Calculated properties

| crystal | method | remark | result |
|---|---|---|---|
| a-ZrO2-Ta2O5 (molar ratio 74.2:25.8) | r²SCAN with HSE06's shift | a learned potential made the glass | calculated Tauc optical gap 4.837 eV; refractive index (633 nm) 2.170 |
| a-Si0.91Ca0.09O0.73N0.79 | r²SCAN with HSE06's shift | a learned potential made the glass | calculated Tauc optical gap 4.853 eV; refractive index (633 nm) 1.801 |
| a-Al2O3-HfO2 (molar ratio 50.4:49.6) | r²SCAN with HSE06's shift | a learned potential made the glass | calculated Tauc optical gap 5.893 eV; refractive index (633 nm) 1.842 |
| a-Hf0.67Si0.2Zr0.13O1.29N0.48 | r²SCAN with HSE06's shift | a learned potential made the glass | calculated Tauc optical gap 3.960 eV; refractive index (633 nm) 2.189 |
| amorphous Al2O3/La2O3-doped HfO2 (4.3 mol% Al2O3 and 4.3 mol% La2O3) | r²SCAN with HSE06's shift | a learned potential made the glass | calculated Tauc optical gap 5.410 eV; refractive index (633 nm) 2.058 |
| a-Se78Te14Si8 | r²SCAN with HSE06's shift | a learned potential made the glass; this method failed a lab check: Tauc gap, between like materials | calculated Tauc optical gap 1.184 eV |
| amorphous SiO2-doped Al2O3 (18.2 mol% SiO2) | r²SCAN with HSE06's shift | a learned potential made the glass | calculated Tauc optical gap 5.740 eV; refractive index (633 nm) 1.667 |
| a-HfO2-SiO2-La2O3 (molar ratio 78.1:17.7:4.2) | r²SCAN with HSE06's shift | a learned potential made the glass | calculated Tauc optical gap 5.653 eV; refractive index (633 nm) 1.992 |
| a-Ge37Sb33Se30 | r²SCAN with HSE06's shift | a learned potential made the glass; this method failed a lab check: Tauc gap, between like materials | calculated Tauc optical gap 0.322 eV |
| a-La2O3-HfO2-ZrO2 (molar ratio 29.9:48.1:22.1) | r²SCAN with HSE06's shift | a learned potential made the glass | calculated Tauc optical gap 5.326 eV; refractive index (633 nm) 2.084 |
| a-S58Ge26Te16 | r²SCAN with HSE06's shift | a learned potential made the glass; this method failed a lab check: Tauc gap, between like materials | calculated Tauc optical gap 1.601 eV |
| amorphous Nb64Ti36 oxide | r²SCAN with HSE06's shift | a learned potential made the glass | calculated Tauc optical gap 4.041 eV; refractive index (633 nm) 2.265 |
| amorphous Ti76La24 oxide | r²SCAN with HSE06's shift | a learned potential made the glass | calculated Tauc optical gap 4.209 eV; refractive index (633 nm) 2.265 |
| amorphous Na2O-doped Al2O3 (21 mol% Na2O) | r²SCAN with HSE06's shift | a learned potential made the glass | calculated Tauc optical gap 5.240 eV; refractive index (633 nm) 1.618 |